First-principles data

compound, symmetry, theory, remark, result
Rb2Fe3GeF12, C2/m, PBE+U, -, unit cell volume 596.2 Å³; number of atoms in the cell 36
zinc-blende aluminum phosphide, -, PET-OMat-S (machine-learned potential), -, cell volume V 167.1 Å³; number of formula units Z 4; volume per atom 20.89 Å³
NaCaCoH6, F-43m, HSE, -, volume of the unit cell 337.0 Å³; number of formula units Z 4
Rb2CaCl2I2, I4/mmm, LAK, -, unit cell volume 534.1 Å³; number of formula units Z 2
Sn3As2, Pn-3m, GGA-PBEsol, -, unit cell volume 299.0 Å³; number of atoms in the cell 10; volume per atom 29.90 Å³
Ni2ZnB2, Cmmm, r2SCAN+rVV10, -, volume of the conventional unit cell (10 atoms) 90.00 Å³
NbReS4, P-6m2, DFT-LDA, -, conventional cell volume 103.9 Å³; number of atoms in the cell 6
U2Ge, Pnma, r²SCAN, -, unit cell volume 259.4 Å³; number of formula units Z 4; volume per atom 21.62 Å³
antiperovskite Ti3AlC, -, GGA-PBEsol, -, unit cell volume (5 atoms) 70.98 Å³
Mg3Pt2Au, P4/mmm, r2SCAN-L, -, unit cell volume (Z = 1) 97.76 Å³
iron pyroborate, P-1, MS2, -, cell volume V 180.2 Å³; number of atoms in the cell 18
Sc3ThZrCN4, C2/m, r²SCAN, -, conventional cell volume 526.4 Å³; number of atoms in the cell 40
ordered PbS0.75Te0.25, Cmmm, r²SCAN, -, volume of the conventional unit cell 458.9 Å³; number of atoms in the cell 16; volume per atom 28.68 Å³
FePd3Ni2, P2/m, HSE12, doubtful: it relaxed to a cell whose proportions differ from the given one's by over 8%, unit cell volume 83.46 Å³; number of formula units Z 1
rock-salt RbBr, Fm-3m, revPBE, -, unit-cell volume (Z = 4) 355.9 Å³
V4AuSiB2, Amm2, GGA-PBEsol, -, cell volume (16 atoms) 192.6 Å³